Simulation summary

r2SCAN gives LaZn3P3 [No. 194] a volumetric mass density of 4.96 g/cm³, a ΔE vs. competing phases of 7 meV atom⁻¹ and an atomisation energy per atom of 3.40 eV/atom.

r²SCAN+D4 gives 1T-zirconium ditelluride [No. 164] a volumetric mass density of 6.08 g/cm³, a ΔE vs. competing phases of -78 meV atom⁻¹ and a Fermi-level density of states of 0.17 per eV per atom. When it is measured, the density is 6.38 g/cm³.

r2SCAN predicts that Rb3BP2 [C2/c] has a volumetric mass density of 2.79 g/cm³, a ΔE vs. competing phases of -134 meV atom⁻¹ and an atomisation energy per atom of 3.08 eV/atom.

r2SCAN gives LaZn2 [No. 191] a volumetric mass density of 6.53 g/cm³, an atomisation energy per atom of 2.66 eV/atom and a Fermi-level density of states of 0.92 per eV per atom.

r2SCAN gives NaAcPd2 [No. 225] a volumetric mass density of 8.13 g/cm³, an atomisation energy per atom of 3.64 eV/atom and a Fermi-level density of states of 0.306 per eV per atom.

r2SCAN gives Na2ZnSi2O6 [No. 43] a volumetric mass density of 3.11 g/cm³, a ΔE vs. competing phases of -3 meV atom⁻¹ and an atomisation energy per atom of 5.27 eV/atom. Experiment gives it a density of 3.1 g/cm³ (zinc chkalovite).

r²SCAN+rVV10 predicts that BiP6F3 [No. 2] has a volumetric mass density of 4.24 g/cm³, a ΔE vs. competing phases of 30 meV atom⁻¹ and an atomisation energy per atom of 3.69 eV/atom.

r2SCAN gives ZrTaN2 [No. 194] a volumetric mass density of 11.09 g/cm³, a ΔE vs. competing phases of 137 meV atom⁻¹ and a Fermi-level density of states of 0.45 per eV per atom.